{"compound": "Y2CoRuSi2", "space_group": "P-4m2", "method": "DFT (r2SCAN)", "shear modulus μ [GPa]": 69.2, "Young's modulus of elasticity [GPa]": 171, "transverse contraction ratio": 0.24, "mass density [g/cm3]": 6.00, "bulk modulus (K) [GPa]": 106, "A^U": 0.59}
{"compound": "Ti₃VO₈", "space_group": "C222", "method": "r2SCAN+U", "shear modulus μ [GPa]": 52}
{"compound": "Cu₂U₃Se₇", "space_group": "P6₃", "method": "DFT (r2SCAN)", "shear modulus μ [GPa]": 37.5, "Young's modulus of elasticity [GPa]": 95.1, "transverse contraction ratio": 0.27, "mass density [g/cm3]": 8.52, "bulk modulus (K) [GPa]": 67.8, "A^U": 0.20}
{"compound": "Ba₄HfAs₄", "space_group": "P4₂/nmc", "method": "r2SCAN+rVV10", "shear modulus μ [GPa]": 17.1, "Young's modulus of elasticity [GPa]": 45.0, "transverse contraction ratio": 0.31, "mass density [g/cm3]": 5.42, "bulk modulus (K) [GPa]": 40.4, "A^U": 0.48}
{"compound": "Fe3TiO6", "space_group": "C2/m", "method": "r2SCAN+U", "shear modulus μ [GPa]": 70, "Young's modulus of elasticity [GPa]": 177}
{"compound": "Ag₁₆Cd₇RuSi₈O₃₂", "space_group": "P1", "method": "DFT (r2SCAN)", "shear modulus μ [GPa]": 12, "Young's modulus of elasticity [GPa]": 35}
{"compound": "Ba₂O", "space_group": "P4/nmm", "method": "DFT (r2SCAN)", "shear modulus μ [GPa]": 7, "Young's modulus of elasticity [GPa]": 19}
{"compound": "Ba₅Mg₄Au₄", "space_group": "I4/m", "method": "DFT (r2SCAN)", "shear modulus μ [GPa]": 10.8, "Young's modulus of elasticity [GPa]": 29.1, "transverse contraction ratio": 0.35, "mass density [g/cm3]": 6.52, "bulk modulus (K) [GPa]": 32.3, "A^U": 0.17}
{"compound": "mercuric sulfate", "space_group": "Pmn2₁", "method": "DFT (r2SCAN)", "shear modulus μ [GPa]": 21, "Young's modulus of elasticity [GPa]": 58}
{"compound": "Fr₂TlBiI₆", "space_group": "Fm-3m", "method": "r2SCAN+rVV10", "shear modulus μ [GPa]": 7.0, "Young's modulus of elasticity [GPa]": 18.2, "transverse contraction ratio": 0.31, "mass density [g/cm3]": 5.43, "bulk modulus (K) [GPa]": 15.7, "A^U": 4.4}
{"compound": "Mg₂FeRh₄Ge", "space_group": "P4/mmm", "method": "DFT (r2SCAN)", "shear modulus μ [GPa]": 92.1, "Young's modulus of elasticity [GPa]": 236, "transverse contraction ratio": 0.28, "mass density [g/cm3]": 8.83, "bulk modulus (K) [GPa]": 179, "A^U": 0.02}
{"compound": "Ti₃N", "space_group": "R-3c", "method": "DFT (r2SCAN)", "shear modulus μ [GPa]": 88, "Young's modulus of elasticity [GPa]": 224}
{"compound": "Sc₄InSnN₂", "space_group": "P-6m2", "method": "DFT (r2SCAN)", "shear modulus μ [GPa]": 78.2, "Young's modulus of elasticity [GPa]": 191, "transverse contraction ratio": 0.22, "mass density [g/cm3]": 5.38, "bulk modulus (K) [GPa]": 113, "A^U": 0.03}
{"compound": "Mg₈Ni₂Rh", "space_group": "C2/m", "method": "DFT (r2SCAN)", "shear modulus μ [GPa]": 26.3, "Young's modulus of elasticity [GPa]": 69.6, "transverse contraction ratio": 0.32, "mass density [g/cm3]": 3.66, "bulk modulus (K) [GPa]": 65.2, "A^U": 5.9}
{"compound": "Ni₂AuF₆", "space_group": "P2₁/c", "method": "r2SCAN+U", "shear modulus μ [GPa]": 29, "Young's modulus of elasticity [GPa]": 77}
{"compound": "CaYPd₂", "space_group": "P4/mmm", "method": "DFT (r2SCAN)", "shear modulus μ [GPa]": 29.9, "Young's modulus of elasticity [GPa]": 78.3, "transverse contraction ratio": 0.31, "mass density [g/cm3]": 6.55, "bulk modulus (K) [GPa]": 68.7, "A^U": 0.10}